Calculated properties

crystal, symmetry, method, remark, heat of formation [eV atom⁻¹]
C14H23NO2, P-1, r2SCAN+rVV10, -, -0.2
NaCoMnO4, Pmmn, r2SCAN, -, -1.8
Mn5GeSi2, Amm2, r2SCAN, -, -0.3
TiCoSi, P2_1/m, r2SCAN, -, -0.7
Y3Pt7Ge2, Cmmm, r2SCAN, -, -1.1
Sr2GaTaO6, I4/m, r2SCAN, -, -3.1
La2NiCuC, P4/mmm, r2SCAN, -, -0.2
ZnGa12Al6, R-3, r2SCAN, -, 0.1
Sc2Pt2In, P4/mbm, r2SCAN, -, -1.1
ScHOSe, P21/m, MS2, -, -1.9
SrPd2In2, I4/mmm, r2SCAN, -, -0.7
CsErZnSe3, Cmcm, HSEsol, -, -1.6
CsHoO2, P63/mmc, r2SCAN, -, -2.9
Ga3Al2NSb4, R3m, LDA, doubtful: it includes the strain energy of another functional's geometry, 0.1
C5H13NO, P212121, r2SCAN+rVV10, -, -0.3
Zn3O2, C222_1, r2SCAN, -, -1.3